Computed values

KFe$_{5}$Si$_{2}$O$_{12}$ (#5) by r2SCAN+U => enthalpy of formation -2.12 eV per atom
NiRh6Ir (P4/mmm), 193Ir Mössbauer spectrum by r²SCAN => δ(Ir) relative to metallic Ir 0.73 mm/s
ordered Sb$_{2}$Se$_{0.75}$S$_{2.25}$ (#2), p-type transport by r2SCAN with spin–orbit coupling (remark: The undoped crystal's own electrons and holes change the coefficient by 10 μV/K or more up to 10¹⁸ per cm³ at 900 K, and the second set's often at heavier doping and lower temperature too. Those values hang on the gap, and on giving electrons and holes the same relaxation time. r2SCAN usually makes a gap too narrow. In the DFT code and without spin-orbit coupling, HSE06 gives these bands a gap of 1.68 eV) => thermoelectric power at 300 K and a carrier density of 1e+18 cm⁻³ 576 uV/K, thermoelectric power at 300 K and a carrier density of 1e+19 cm⁻³ 379 uV/K, thermoelectric power at 300 K and a carrier density of 1e+20 cm⁻³ 193 uV/K, thermoelectric power at 300 K and a carrier density of 1e+21 cm⁻³ 62 uV/K
Ga2AlN2As (Pm), neutral N vacancy (site 1 of 4), 24-atom cell, from the pure elements by HSE06 (remark: doubtful: it includes the strain energy of another functional's geometry) => E$_{form}$ 2.24 eV